Simulation summary

| Formula | Space group | System | Theory | Surface energy [J/m²] |
|---|---|---|---|---|
| BaTa2O6 | Pmma | (201) surface, ending in half a plane of O over TaO | DFT (r2SCAN) | 1.17 |
| (011)-oriented orthorhombic AlIrMn₃ surface | #19 | - | DFT (r2SCAN) | 1.91 |
| (112)-oriented tetragonal Cu₂NiTi surface | #139 | spin-restricted | DFT (r2SCAN) | 1.90 |
| (112̄0)-oriented trigonal ZrLi₂F₆ surface | - | film 5.0 angstroms in thickness | hybrid DFT (HSE06) | 0.43 |